[r²SCAN with HSE06 band edges] SrMg3TiN4 [I4_1/a], C_{N}, site 16f at 0.08 0.08 0.69: PL FWHM (300 K, electron capture, initial charge 0) = 0.50 eV
[r²SCAN] Ta3Mn8Si [P3m1]: 5d-projected electron count per Ta site in the occupied bands = 4.1, occupied Ta 5d band centre relative to EF = -2.49 eV, 3d-projected electron count per Mn site in the occupied bands = 5.8, occupied Mn 3d band centre relative to EF = -2.63 eV, 3p-projected electron count per Si site in the occupied bands = 3.1, occupied Si 3p band centre relative to EF = -4.34 eV
[SevenNet-l3i5 (machine-learned potential)] Ac2SeTeF2 [P-3m1]: GH = 26.66 GPa, Hill-averaged Young's modulus = 68.64 GPa, elastic stiffness c11 = 94.74 GPa, elastic stiffness c12 = 38.85 GPa, elastic stiffness c13 = 32.28 GPa, elastic stiffness c33 = 88.54 GPa
[r²SCAN+rVV10] HgSe4 [P3121], temperature: 300: κL along the highest-κ direction at 300 K (r2SCAN, BTE) = 0.86 W/m·K, directionally averaged lattice thermal conductivity κl at 300 K for a monoisotopic composition (Peierls–Boltzmann equation, r2SCAN) = 0.68 W/m·K, 4-phonon to total scattering rate ratio for heat-carrying modes (phonon BTE, r2SCAN, 300 K) = 10.9 %, thermal-conductivity-weighted median phonon mean free path at 300 K from r2SCAN BTE calculations = 19.2 nm, lattice thermal conductivity along the a axis at 300 K from the Boltzmann transport equation with r2SCAN = 0.58 W/m·K, lattice thermal conductivity along the b axis at 300 K (BTE, r2SCAN) = 0.58 W/m·K